Simulation summary

Calculations on the potassium mercury telluride K₂HgTe₂ (space group C2/m) with PET-OMat-S (machine-learned potential) yield a volume of the conventional unit cell (Z = 2) of 464.8 Å³ and a volume per atom of 46.48 Å³.
With r²SCAN, we obtain for Ca5Ag2N4 (space group P4/ncc) a unit cell volume of 833.8 Å³ and a number of formula units Z of 4.
With PET-OMat-S (machine-learned potential), we obtain for the Zr-Ga compound ZrGa₂ (space group Cmmm) a cell volume of 216.8 Å³ and a number of atoms in the cell of 12.
Calculations on Ag4Ir3Re(SO4)8 (space group P-1) with r²SCAN yield a volume of the unit cell (Z = 1) of 608.2 Å³.
Calculations on Sb₂TiFeO₆ (space group Pmm2) with GGA-PBEsol (remark: not the ground state) yield a cell volume of 130.1 Å³, a number of formula units Z of 1 and a volume per atom of 13.01 Å³.
With r2SCAN+rVV10, we obtain for the potassium silver arsenide K₂AgAs (space group Cmcm) a unit cell volume (16 atoms) of 463.4 Å³ and a volume per atom of 28.96 Å³.
With r2SCAN+U, we obtain for FeP₃O₉ (space group P-1) a conventional cell volume of 316.9 Å³ and a number of formula units Z of 2.
Calculations on KLa2TaS4O2 (space group P-1) with BLYP yield a conventional cell volume (Z = 1) of 245.6 Å³ and a volume per atom of 24.56 Å³.
With r²SCAN, we obtain for ZnSiP₂ (space group Pmm2) a conventional cell volume (Z = 1) of 75.45 Å³ and a volume per atom of 18.86 Å³.
With SevenNet-0 (machine-learned potential), we obtain for CaTiO₂F₂ (space group R3m) a unit-cell volume (hexagonal axes, Z = 3) of 207.4 Å³.
With r2SCAN+rVV10, we obtain for the rubidium cadmium chloride Rb₂CdCl₄ (space group I4/mmm) a volume of the conventional unit cell of 431.2 Å³ and a number of atoms in the cell of 14.
Calculations on the aluminum tantalum bromide AlTaBr₈ (space group Cmcm) with r2SCAN+rVV10 yield a cell volume (40 atoms) of 1271 Å³ and a volume per atom of 31.77 Å³.
Calculations on the Sr-Gd-Al compound Sr₃GdAl₈ (space group R3m) with r2SCAN+rVV10 yield a conventional cell volume (hexagonal axes) of 806.8 Å³ and a number of atoms in the cell of 36.
With r2SCAN+D3(BJ), we obtain for the strontium calcium bromide SrCaBr₄ (space group P4/nmm) a volume of the unit cell of 400.9 Å³ and a number of atoms in the cell of 12.
With SevenNet-0 (machine-learned potential), we obtain for the Sc-Ni-Cu-Al compound ScNiCuAl (space group P-3m1) a unit cell volume of 119.8 Å³ and a number of formula units Z of 2.
With GGA-PBEsol, we obtain for PbGe (space group I-4m2) a unit cell volume of 99.58 Å³ and a number of formula units Z of 2.
With r2SCAN+rVV10+SOC, we obtain for Ge₂SbInS₅ (space group P3m1) a volume of the unit cell (Z = 2) of 398.0 Å³.
Calculations on the barium lead tin oxide BaPbSn₂O₆ (space group P4/mmm) with GGA-PBEsol yield a volume of the unit cell (10 atoms) of 137.9 Å³.
Calculations on In₅GaAsPSb₄ (space group Cm) with PET-MAD-S 1.6 (machine-learned potential) yield a unit cell volume of 745.9 Å³, a number of atoms in the cell of 24 and a volume per atom of 31.08 Å³.
Calculations on the hafnium platinum silicide Hf₂PtSi₂ (space group P4/mbm) with GGA-PBEsol yield a unit cell volume (Z = 2) of 161.2 Å³ and a volume per atom of 16.12 Å³.
With r²SCAN, we obtain for the Sr-Ag-In compound Sr₂Ag₃In₆ (space group P-62m) a unit cell volume (11 atoms) of 290.1 Å³ and a volume per atom of 26.37 Å³.
Calculations on GaAlAsSb (space group R3m) with PET-OMat-S (machine-learned potential) yield a unit cell volume (hexagonal axes, 12 atoms) of 320.2 Å³ and a volume per atom of 26.68 Å³.
Calculations on Sc4Ni3C5 (space group C2/m) with r²SCAN yield a conventional cell volume (24 atoms) of 301.0 Å³ and a volume per atom of 12.54 Å³.
Calculations on Pb9(ClO4)2F16 (space group R-3) with r2SCAN+rVV10 yield a cell volume V (hexagonal axes) of 1710 Å³ and a number of atoms in the cell of 105.
Calculations on the Hf-Ti-Rh-Au compound HfTiRhAu₃ (space group P4mm) with GGA-PBEsol yield a unit-cell volume (Z = 1) of 100.7 Å³.
With GGA-PBEsol, we obtain for the yttrium indium ruthenium oxide YInRu₂O₇ (space group Imma) (remark: not the ground state; doubtful) a unit cell volume (44 atoms) of 503.7 Å³.
With N12, we obtain for Mg₃AsCl₃ (space group Pm-3m) a conventional cell volume (Z = 1) of 143.0 Å³.
With DFT-LDA, we obtain for SiC (space group P3m1) a volume of the unit cell of 61.56 Å³ and a number of atoms in the cell of 6.
Calculations on rock-salt AgCl with HSEsol yield a unit cell volume (8 atoms) of 164.8 Å³ and a volume per atom of 20.60 Å³.
Calculations on TiC (space group P63/mmc) with r²SCAN yield a conventional cell volume (Z = 6) of 124.1 Å³.
Calculations on BaInZn2Ge (space group Imm2) with SevenNet-l3i5 (machine-learned potential) yield a unit cell volume of 242.8 Å³, a number of atoms in the cell of 10 and a volume per atom of 24.28 Å³.
Calculations on Bi₂Hg₃S₂Cl₈ (space group C2/m) with LAK yield a unit-cell volume of 850.2 Å³ and a number of atoms in the cell of 30.